Ba2ZrPdO6 (Fm-3m) by DFT-r2SCAN => formation energy -2.7 eV per atom
NdAl₃C₃ (P6₃/mmc, No. 194) by DFT-r2SCAN => formation energy -0.3 eV per atom
Ca2RuZn6 (P-3m1) by SOGGA => formation energy -0.1 eV per atom
HgCd₂Te₂Se (Cmc2₁, No. 36) by r²SCAN+rVV10 => formation energy -0.4 eV per atom
Ta3VPd4 (I4mm) by PET-OMat-S (machine-learned potential) => formation energy -0.3 eV per atom
Sn₂Zn₂SeTe₃ (I4/mmm, No. 139) by DFT-r2SCAN => formation energy -0.2 eV per atom
VRu₃Si₂ (P4/nmm, No. 129) by DFT-r2SCAN => formation energy -0.6 eV per atom
CoTi₂WN₅ (P1̄, No. 2) by DFT-r2SCAN => formation energy -0.9 eV per atom
BaSrCuAl (R3m, No. 160) by r²SCAN+rVV10 => formation energy -0.1 eV per atom
LaW₂Al₄ (I4/mmm, No. 139) by DFT-r2SCAN => formation energy -0.2 eV per atom
Mo₂Rh₅Ir (Amm2, No. 38) by DFT-r2SCAN => formation energy -0.3 eV per atom
Y₄SnTe₃ (Cmmm, No. 65) by r²SCAN+rVV10 => formation energy -1.5 eV per atom
CdHgZn₄Se₂Te₄ (C222, No. 21), 1 + 1 superlattice by r²SCAN+SOC (remark: doubtful: it includes the strain energy of another functional's geometry) => formation energy -0.4 eV per atom
Hf₂Nb₂C₃N (Pmmm, No. 47) by DFT (LDA) => formation energy -1.1 eV per atom
AgNCO (Cmcm, No. 63) by MACE-MPA-0 (machine-learned potential) (remark: doubtful: it includes the strain energy of another functional's geometry) => formation energy 0.2 eV per atom
Li₂FeI₄ (P4̄2m, No. 111) by DFT-r2SCAN => formation energy -0.9 eV per atom